First-principles data

Within r2SCAN+rVV10, Bi₁₁In₂₀WSe₄₈ (P1) is found to have a net moment of 0.00 μB/formula unit.
NaOsO₂F₂ (P2₁/c) was studied in r²SCAN, where its net moment equals 0.00 μB/formula unit.
CrSO₆ (P4/mmm) was studied in r²SCAN (remark: another spin order may be lower), where its net moment equals 2.12 μB/formula unit.
Within r²SCAN, CoCu₅Al (I4mm) (remark: another spin order may be lower) is found to have a net moment of 1.76 μB/formula unit.